Simulation summary

crystal  functional  remark  Cahill-Pohl minimum thermal conductivity at 300 K [W/(m K)]  Cahill-Pohl minimum thermal conductivity at high temperature [W/(m K)]  longitudinal speed of sound [km/s]  transverse speed of sound [km/s]
non-crystalline (La0.73Y0.18Al0.09)2O3  r2SCAN+rVV10  a learned potential made the glass  0.74  0.80  4.62  2.28
non-crystalline SiLaAlON (32.3 at.% Si, 4.7 at.% La, 2.4 at.% Al, 31.5 at.% O and 29.1 at.% N)  r2SCAN+rVV10  a learned potential made the glass  1.3  1.6  7.21  4.12